DFT results

LAK run on pyrite PtN₂ finished: volume of the conventional unit cell (Z = 4) = 116.1 Å³
MACE-MPA-0 (machine-learned potential) run on BaSr2Hf3O9 (space group P4/mmm) finished: volume of the conventional unit cell = 216.3 Å³, number of atoms in the cell = 15
PET-OMAD-S (machine-learned potential) run on GePbSi₂C₃Sn (space group Cm) finished: volume of the conventional unit cell = 252.3 Å³, number of atoms in the cell = 16, volume per atom = 15.77 Å³
DFT-PBEsol run on NbTaZn₄N₆ (space group C2) finished: volume of the conventional unit cell = 293.6 Å³, number of formula units Z = 2